Simulation summary

Compound  Symmetry  Method  Result
Hf2 O6 Sn1  #164  SevenNet-l3i5 (machine-learned potential)  cell volume 99.93 Å³; number of formula units Z 1
C2 Mg1  #12  PET-MAD-S 1.6+D3(BJ) (machine-learned potential)  volume of the unit cell (Z = 4) 144.5 Å³